We ran r2SCAN+rVV10 on monoclinic AgNiSb₆ (space group C2/m, No. 12) and found that its cell volume V (Z = 4) is 844.5 Å³. We ran r2SCAN+rVV10 on A15 Mo3Sn (space group Pm-3n) and found that its volume of the unit cell (8 atoms) is 131.8 Å³ and its volume per atom is 16.47 Å³. When VMo2GaB4 (space group Pmmm) is calculated with DFT-r2SCAN, the volume of the unit cell (Z = 1) is 78.64 Å³. When GaI2 (space group Cm) is calculated with rev-vdW-DF2, the unit cell volume is 482.8 Å³ and the number of atoms in the cell is 12. We ran GAM on rhombohedral CGaMo₂ (space group R3m, No. 160) and found that its unit cell volume (hexagonal axes, Z = 3) is 156.2 Å³. We ran DFT-r2SCAN on monoclinic AgCs₃Eu₄Mo₈O₃₂ (space group C2, No. 5) and found that its volume of the unit cell is 1581 Å³ and its number of atoms in the cell is 96. We ran rMS-RPBEl on orthorhombic GaRhS (space group Pmn2₁, No. 31) and found that its unit cell volume (6 atoms) is 97.23 Å³ and its volume per atom is 16.21 Å³. When trigonal CN₄Ta₄W (space group P3m1, No. 156) is calculated with DFT (LDA), the volume of the unit cell is 104.9 Å³ and the number of atoms in the cell is 10. When delafossite CuGaO2 (space group R-3m) is calculated with SevenNet-0 (machine-learned potential), the volume of the unit cell (hexagonal axes) is 136.1 Å³, the number of formula units Z is 3 and the volume per atom is 11.34 Å³. When cubic BiCl₆Tl₃ (space group Fm3̄m, No. 225) is calculated with DFT-r2SCAN, the unit-cell volume (Z = 4) is 1440 Å³ and the volume per atom is 36.00 Å³. We ran DFT-HSE06 on tetragonal Al₃Rh₂Ta (space group P4/mmm, No. 123) and found that its volume of the conventional unit cell is 85.34 Å³, its number of atoms in the cell is 6 and its volume per atom is 14.22 Å³. We ran DFT-r2SCAN on NbV2Al (space group P4/mmm) and found that its unit cell volume (4 atoms) is 62.64 Å³.